Computed values

At the r²SCAN level, rhombohedral DyOF shows a highest polar LO phonon frequency of 584 cm⁻¹.
At the HISS level, PbGa₂O₅ (Cmcm, No. 63) shows a HISS-predicted energy gap of 2.95 eV and a computed E_g^dir − E_g (HISS) of 0.27 eV.